α-trititanium pentoxide was studied in r2SCAN, where its ratio of the two largest principal plasma energies (smaller/larger) equals 0.70, its solar absorption efficiency of a flat surface equals 73 %, its plasmonic figure of merit −ε′/ε″ at 555 nm equals 0.00, its reflectance R at λ = 555 nm equals 6 % and its reflectance difference between polarizations at 555 nm equals 7 points.
Sc3Co2Ge3 in Cmcm was studied in r2SCAN, where its ratio of the two largest principal plasma energies (smaller/larger) equals 0.44, its solar absorption efficiency of a flat surface equals 49 %, its luminous transmittance in daylight (10 nm film) equals 30 %, its plasmonic figure of merit −ε′/ε″ at 633 nm equals 0.00, its reflectance R at λ = 633 nm equals 49 % and its reflectance difference between polarizations at 633 nm equals 3 points.
ordered ScTe0.5Se0.5 in R3m was studied in r2SCAN (remark: only rough, in a semimetal), where its ratio of the two largest principal plasma energies (smaller/larger) equals 1.
indium bismuth arsenide (In2BiAs) in I-42d was studied in r2SCAN+rVV10 (remark: only rough, in a semimetal), where its ratio of the two largest principal plasma energies (smaller/larger) equals 0.87.
PtGe2 (platinum digermanide) in Pnnm was studied in r2SCAN, where its ratio of the two largest principal plasma energies (smaller/larger) equals 0.76, its solar absorption efficiency of a flat surface equals 49 %, its luminous transmittance in daylight (10 nm film) equals 27 %, its plasmonic figure of merit −ε′/ε″ at 633 nm equals 0.00, its reflectance R at λ = 633 nm equals 41 % and its reflectance difference between polarizations at 633 nm equals 10 points.
Within r2SCAN, titanium nitride (Ti5N6) in C2/m is found to have a ratio of the two largest principal plasma energies (smaller/larger) of 0.89, a solar absorption efficiency of a flat surface of 56 %, a luminous transmittance in daylight (10 nm film) of 50 %, a plasmonic figure of merit −ε′/ε″ at 633 nm of 0.00, a reflectance R at λ = 633 nm of 28 % and a reflectance difference between polarizations at 633 nm of 3 points.
tantalum zinc gallium germanide (Ta2Zn3Ga14Ge) in R-3m was studied in r2SCAN, where its ratio of the two largest principal plasma energies (smaller/larger) equals 1, its solar absorption efficiency of a flat surface equals 25 %, its luminous transmittance in daylight (10 nm film) equals 9 %, its plasmonic figure of merit −ε′/ε″ at 633 nm equals 0.46, its reflectance R at λ = 633 nm equals 72 % and its reflectance difference between polarizations at 633 nm equals 2 points.
Within r2SCAN, Y2Co2In intermetallic in Cmmm is found to have a ratio of the two largest principal plasma energies (smaller/larger) of 0.64, a solar absorption efficiency of a flat surface of 43 %, a luminous transmittance in daylight (10 nm film) of 27 %, a plasmonic figure of merit −ε′/ε″ at 633 nm of 0.08, a reflectance R at λ = 633 nm of 54 % and a reflectance difference between polarizations at 633 nm of 8 points.